SOGGA gives CuIr4 [I4/m] an electronic DOS in a window of about ±0.4 eV centered on the Fermi energy of 0.910 states/eV per atom.

LAK predicts that Ca2Cl6InNa [R3] has a calculated VBM–CBM gap of 3.92 eV.

r²SCAN predicts that CrLa4OS6 [Cm] has an E_hull of 31 meV per atom, a cohesive energy per atom of 5.74 eV/atom and a volumetric mass density of 5.07 g cm⁻³.

r²SCAN predicts that Cu2Ni [Cmcm] has a Ni-3d N(E_F) per eV per Ni atom of 0.65 and a Cu-3d N(E_F) per eV per Cu atom of 0.095.

r2SCAN+rVV10 gives Br2Cl2HgTl2 [C2/m] a Hg–Cl nearest-neighbor distance of 2.58 Å, a Hg–Br nearest-neighbor distance of 2.88 Å and a Tl–Cl nearest-neighbor distance of 3.04 Å.

r2SCAN, of the electrons alone, at long wavelengths predicts that Be2Ga2O5 [Ima2] has a birefringence magnitude of 0.033 and a real part of the refractive index of 1.920.

r2SCAN+U gives Ba2F12V3 [P-1] a mean Bader charge on barium atoms of 1.77 e, a mean Bader charge on vanadium atoms of 1.96 e and a mean Bader charge on fluorine atoms of -0.79 e.

r²SCAN gives PdSO4 [P42/m] (at 600 K) a Λ_median of heat-carrying phonons of 19 nm, a median phonon group velocity (heat-carrying modes) of 2.5 km/s and a median lifetime of heat-carrying phonons of 6.9 ps.